Formula, Symmetry, Case, Theory, Remark, Result
orthorhombic BiSnPd₂, Pmmn, -, r2SCAN meta-GGA, -, magnetic moment 0.0 μB per atom
monoclinic Sn₃InLiRb₄, Cc, -, HSE06 hybrid DFT, -, theoretical energy band gap 1.0 eV
tetragonal TiCu₂Ag₂S₄, I-42m, "Sb replacing S (SbS), 1-in-16 replacement", N12, doubtful, total magnetic moment per cell 0.337 Bohr magnetons; max. atomic spin moment m_s 0.044 Bohr magnetons
trigonal PuSrBaO₆, P312, -, r2SCAN shifted to the HSE06 gap with spin–orbit coupling, -, theoretical onset–gap separation (E_onset − E_gap) 0.00 eV; absorption threshold for vertical transitions at α = 10 μm⁻¹ 2.83 eV; absorption coefficient at 589 nm from direct transitions 0.00 per μm; photovoltaic efficiency limit of a 0.5 μm film from direct optical transitions 18.2 %
monoclinic Ag₃Ca₂AsO₆, C2/m, electrons as charge carriers, HSE06 with spin–orbit coupling, -, Seebeck coefficient S at T = 300 K and doping concentration 1e+18 cm⁻³ -411 uV/K; Seebeck coefficient S at T = 300 K and doping concentration 1e+19 cm⁻³ -220 uV/K; Seebeck coefficient S at T = 300 K and doping concentration 1e+20 cm⁻³ -73 uV/K
Th5PSe4, I4/m, -, r2SCAN meta-GGA, -, magnetic moment 0.0 μB per atom
monoclinic BiNF₃, C2/c, -, r2SCAN meta-GGA, -, b-axis electron effective mass 3.0 m_0; electron effective mass along a direction 14° from [001] 4.3 m_0; electron eff. mass (14° off the (100) normal) 5.3 m_0
tetragonal Zn₂GeSiAs₄, I-4, carriers: electrons, "a thermal average over PBEsol's bands (fitted to HSE06's, with spin-orbit coupling)", -, electron conductivity effective mass (HSE06) 0.201 m_0
Rb2Mg5Tl3, I4/mmm, -, r2SCAN meta-GGA, -, DOS at E_F with SOC 0.50 per eV per atom
rhombohedral ordered Ga₀.₅Al₁.₅O₃, R-3, Mg interstitial defect (Mgᵢ), "r2SCAN, against HSE06's band edges", -, distance of the deepest charge transition level from the closer band edge 1.26 eV
rhombohedral Ga₂In₂PAs₃, R3m, -, r2SCAN meta-GGA, -, frequency of the lowest Γ-point optical mode (negative values denote imaginary frequencies) 39.98 cm^-1
orthorhombic BaNO₃Cl, Pnma, Cl monovacancy (VCl), DD-RSH-CAM, -, charge-state transition level (+/0) referenced to the VBM 4.81 eV; charge-state transition level (+/0) under the CBM 2.26 eV
orthorhombic InSr₂GeSe₅, Cmc2₁, -, r2SCAN+rVV10, -, resistivity–mean free path product along the worst axis 600 ×10⁻¹⁶ Ω m²
orthorhombic Ga₆Ca₅O₁₄, Cmc2₁, "Ga monovacancy (VGa), 8b position, fractional coordinates 0.24, 0.1, 0.27", r2SCAN with HSE06 band edges, -, unpaired electron count at charge -3 0.00
trigonal VSnKCl₆, P312, -, HSE06 hybrid DFT, -, "theoretical smallest direct band-gap energy E_g,dir 1.76 eV; theoretical SOC-corrected band gap 1.71 eV"
"Mo₂N (001) on a Mg₂NF (001) substrate, lattice match 2", -, -, r2SCAN+rVV10 with HSE06 band edges, this method failed a lab check: a barrier's change between two metals on one substrate, Schottky barrier Φ_n 1.24 eV; Schottky barrier Φ_p 2.44 eV
tetragonal PdFeTi₂, P4/mmm, -, r2SCAN meta-GGA, -, Ti 3d contribution to N(E_F) in states per eV per Ti atom 0.74; Fe 3d contribution to N(E_F) in states per eV per Fe atom 0.35; Pd 4d contribution to N(E_F) in states per eV per Pd atom 0.24
"interface between Er₅Si₃ and Si (111), with Ga segregated at the interface", -, -, r2SCAN meta-GGA, -, specific interfacial energy 0.42 J/m2
TaNb3Rh4In2, Amm2, -, DFT (PBEsol), -, electronic DOS in a window of about ±0.4 eV centered on the Fermi energy 0.806 states/eV per atom; highest zone-center phonon frequency of the computed cell 247.8 cm^-1; mixing energy relative to Ta₂Rh₂In and Nb₂Rh₂In in the I4/mmm structure 0.933 meV atom⁻¹
tetragonal AuPdCaGe, P4/nmm, -, r2SCAN meta-GGA, -, magnitude of C_Q(Pd) 18.1 MHz; highest pure quadrupole resonance frequency of palladium 5.42 MHz; germanium electric field gradient (V_zz) 2.64 ×10²¹ V/m²; quadrupole asymmetry parameter for germanium 0.00; magnitude of C_Q(Ge) 12.5 MHz; highest pure quadrupole resonance frequency of germanium 2.08 MHz
orthorhombic RbAsH₂, Imm2, -, DFT (PBEsol), -, electron effective mass m* 0.28 m_0
tetragonal GeF₃, P4₂/mcm, -, r2SCAN meta-GGA, -, formation energy from the elements -2.4 eV per atom
L12 MgPt₃, -, -, r2SCAN meta-GGA, -, "orientationally averaged unscreened plasma frequency 6.666 eV; bulk resistivity × MFP, directional mean 6.535 10⁻¹⁶ Ω m²"
tetragonal ZnPd₇Sb₂, I4/mmm, -, r2SCAN meta-GGA, -, DOS(E_F) 0.34 per eV per atom